Compound	Symmetry	Method	E_above_hull [meV/atom]	Cohesive energy of the solid [eV/atom]	Theoretical density [g/cm³]
C16H9NO2S	P-1	r2SCAN+rVV10	226	5.52	1.51